NaLiBeGeSe₄ (I-4), under uniaxial strain of -1% in the [001] direction
functional: HSE06
average strain perpendicular to the loading direction: 0.340 %

TiZnAl (P63/mmc), +2% uniaxial strain along [1-100]
functional: r2SCAN
average strain perpendicular to the loading direction: -0.460 %